Simulation summary

Task: estimate the r2SCAN+rVV10 with HSE06 band edges result for R-3m RbLaSe2(10-14) on R-3m RbNdSe2(10-14) (remark: 4f levels left out).
Answer: valence-band offset (RbLaSe$_{2}$ minus RbNdSe$_{2}$) -0.193 eV and conduction-band offset (RbLaSe$_{2}$ minus RbNdSe$_{2}$) 0.169 eV

Task: estimate the r2SCAN+rVV10 with HSE06 band edges result for tetragonal Sr$_{4}$P$_{2}$O(001) covered by cubic calcium oxide (100).
Answer: valence-band offset (CaO minus Sr$_{4}$P$_{2}$O) -2.49 eV and conduction-band offset (CaO minus Sr$_{4}$P$_{2}$O) 0.913 eV

Q: What does r2SCAN+rVV10 with HSE06 band edges give for cubic germanium telluride (100) covered by cubic ScAuSn(100)?
A: The valence-band offset (ScAuSn minus GeTe) is 0.00265 eV and the conduction-band offset (ScAuSn minus GeTe) is -0.123 eV.

Task: estimate the r2SCAN+rVV10 with HSE06 band edges result for triclinic Te$_{3}$SeO$_{8}$(001) covered by cubic germanium(110).
Answer: valence-band offset (Ge minus Te$_{3}$SeO$_{8}$) 2.94 eV and conduction-band offset (Ge minus Te$_{3}$SeO$_{8}$) -0.307 eV

Q: What does r2SCAN+rVV10 with HSE06 band edges give for cubic indium phosphide (110) covered by cubic barium fluoride (110)?
A: The valence-band offset (BaF$_{2}$ minus InP) is -5.31 eV and the conduction-band offset (BaF$_{2}$ minus InP) is 2.14 eV.

Q: What does r2SCAN+rVV10 with HSE06 band edges give for rhombohedral KSmS$_{2}$(0001) covered by rock-salt potassium iodide (110), lattice match 3 (remark: 4f levels left out)?
A: The valence-band offset (KI minus KSmS$_{2}$) is -0.772 eV and the conduction-band offset (KI minus KSmS$_{2}$) is 0.848 eV.

Task: estimate the r2SCAN+rVV10 with HSE06 band edges result for cubic barium stannate (110) covered by orthorhombic antimony selenide (100).
Answer: valence-band offset (Sb$_{2}$Se$_{3}$ minus BaSnO$_{3}$) 2.14 eV and conduction-band offset (Sb$_{2}$Se$_{3}$ minus BaSnO$_{3}$) 0.898 eV

Task: estimate the r2SCAN+rVV10 with HSE06 band edges result for R3m InSe(0001) on Pnma GeS(001).
Answer: valence-band offset (InSe minus GeS) -0.62 eV and conduction-band offset (InSe minus GeS) -1.19 eV